Simulation summary

Task: estimate the r²SCAN+rVV10 result for Sr$_{4}$PtAsO in I4mm.
Answer: electrons per atom (filled shells, Pt 5d) 9.6, band centre from the Fermi level (filled shells, Pt 5d) -2.74 eV, electrons per atom (filled shells, As 4s) 1.8, band centre from the Fermi level (filled shells, As 4s) -10.27 eV, electrons per atom (filled shells, As 4p) 4.9 and band centre from the Fermi level (filled shells, As 4p) -2.16 eV

Task: estimate the r²SCAN result for a (011) slab of orthorhombic Y$_{2}$Mo$_{3}$O$_{12}$ in Pbcn (terminated by 2 O (out of 3 O) over Mo (out of MoO), O (out of MoO), O, O, O, O, O (out of 3 O), O, Y$_{2}$Mo$_{2}$, 6 O, Y$_{2}$Mo$_{2}$, O, 3 O, O, O, O, O, MoO, MoO, O, O, O, O, 3 O and O).
Answer: filled surface states above valence top 0.40 eV and tensile surface stress averaged over directions 0.4 N/m

Task: estimate the PBEsol result for neutral antisite Pt on the Ni sublattice (PtNi) (site 5 of 6) in Pt$_{5}$Ni$_{6}$ in P1 (33 atoms per supercell).
Answer: density of states within about 0.4 eV of the Fermi level 1.470 states/eV per atom, spin polarisation near the Fermi level -40.18 %, net spin moment of the cell 16.79 μB and largest spin moment on one atom 0.769 μB

Task: estimate the r²SCAN+U+rVV10 result for CsKTi2Br8 in P-1.
Answer: site moments (Ti) 0.84 μB

Task: estimate the HSE06+SOC result for the In$_{0.875}$Al$_{0.125}$Sb/Cd$_{0.625}$Mg$_{0.375}$Se$_{0.125}$Te$_{0.875}$ heterojunction grown on InSb(110) (remark: this method failed a lab check: barrier for electrons).
Answer: electron barrier from the first layer into the second 0.500 eV

Q: What does r²SCAN give for K$_{2}$PdCl$_{4}$F$_{2}$ in I4/mmm?
A: The electron effective mass is 0.92 electron masses.

Task: estimate the r²SCAN+rVV10 result for CsCeP$_{2}$S$_{6}$ in P2$_{1}$/c.
Answer: bulk modulus 26 GPa

Task: estimate the r²SCAN result for BaSrAg$_{2}$In$_{2}$ in P$\bar{3}$m1.
Answer: field gradient Vzz (Ba) -5.41 ×10²¹ V/m², field gradient's asymmetry (Ba) 0.00, quadrupole coupling size (Ba) 30.9 MHz, highest NQR line (Ba) 15.4 MHz, field gradient Vzz (Ag) 8.53 ×10²¹ V/m² and field gradient's asymmetry (Ag) 0.00

Task: estimate the r²SCAN result for ScNiPt2 in I4/mmm.
Answer: magnetic moment 0.19 μB per atom

Task: estimate the HSE06 result for a W dopant on a Ta site (WTa) in Ag$_{7}$TaS$_{6}$ in Pc (remark: further charges may be stable).
Answer: transition level above valence band (+1/0) 1.17 eV and transition level below conduction band (+1/0) 0.52 eV

Q: What does r²SCAN+U+rVV10 give for TlCaMnBr6 in P-3?
A: The energy above hull is 63 meV/atom, the density is 4.55 g/cm³ and the formation energy with spin-orbit coupling is -1.347 eV/atom.

Q: What does r²SCAN give for CaIrO3-type MgGeO$_{3}$?
A: The Frohlich mass (hole) is 2.1 m_e and the Frohlich mass (electron) is 0.32 m_e.

Q: What does r²SCAN shifted to the HSE06 gap give for LaCuO$_{3}$ in Pbcm?
A: The refractive index at long wavelengths is 2.32, the electronic permittivity is 5.40, the refractive index at 589 nm is 2.55, the birefringence at long wavelengths is 0.424, the birefringence at 589 nm is 0.609 and the onset of direct absorption at 1 per μm is 2.67 eV.

Task: estimate the r²SCAN result for Sc$_{2}$Zn$_{5}$Al in Amm2.
Answer: volume 16.3 Å³ per atom

Task: estimate the vdW-DF-cx result for akimotoite (MgSiO$_{3}$) in R$\bar{3}$.
Answer: formation energy -2.86 eV per atom
Measurements on it find a formation enthalpy of -1486.6 kJ/mol (ilmenite, 298 K).

Task: estimate the PBEsol result for an Al dopant on a Fe site (AlFe) in ZrFeCo$_{4}$ in F$\bar{4}$3m (1 out of 4).
Answer: density of states within about 0.4 eV of the Fermi level 1.259 states/eV per atom, spin polarisation near the Fermi level -56.80 %, net spin moment of the cell 24.98 μB and largest spin moment on one atom 2.781 μB

Q: What does r²SCAN give for CuAgIn in Ima2 (remark: metallic, and in good metals electrons carry most of the heat)?
A: The bulk over shear modulus is 2.91, the longitudinal sound speed is 3.84 km/s, the transverse sound speed is 1.86 km/s, the mean sound speed is 2.09 km/s, the Debye temperature is 241 K and the minimum lattice thermal conductivity is 0.63 W/(m K).

Q: What does GLLB-SC give for ordered ZnSe$_{0.5}$Te$_{0.5}$ in R3m?
A: The calculated band gap is 1.06 eV.
Experimentally, ZnSe0.5Te0.5 (alloy, F-43m) has a band gap of 2.12 eV.

Task: estimate the r²SCAN+rVV10 result for Sr$_{2}$Nb$_{2}$O$_{7}$(010) with a CaO(100) overlayer.
Answer: work of separation 0.645 J/m², shortest distance across 2.44 Å and interface dipole -0.517 eV

Task: estimate the PET-OMAD-S (machine-learned potential) result for CdZn3Se4 in R3m (-1.2% biaxial strain in the (11-20) plane).
Answer: lowest optical phonon at the zone centre (negative if imaginary) 32.21 cm⁻¹

Task: estimate the r²SCAN+SOC result for holes in NbV3O10 in P-4m2.
Answer: Seebeck coefficient at 300 K (doping 1e+18 per cm³) 605 μV/K, Seebeck coefficient at 300 K (doping 1e+19 per cm³) 408 μV/K, Seebeck coefficient at 300 K (doping 1e+20 per cm³) 217 μV/K and Seebeck coefficient at 300 K (doping 1e+21 per cm³) 71 μV/K

Q: What does r²SCAN give for inverse spinel MgIn$_{2}$O$_{4}$ in Imma (at a temperature of 600 K)?
A: The median free path (heat carriers) is 68 nm, the median speed (heat carriers) is 3.3 km/s and the median lifetime (heat carriers) is 18 ps.

Q: What does OFR2 give for MgTiCuPt in I$\bar{4}$m2 (in the unit cell of MgTiIrPt)?
A: The density of states within about 0.2 eV of the Fermi level is 0.693 states/eV per atom and the mean Fermi velocity is 3.075 10⁵ m/s.

Task: estimate the r²SCAN result for BaMgZrSe$_{4}$ in P4/nbm.
Answer: volume 32.6 Å³ per atom